First-principles data

- SnVSe₄ (space group C2/m), two-dimensional (2D) nanosheet, 1 layer: r2SCAN+D3(BJ) energy of cleavage 0.4 J/m²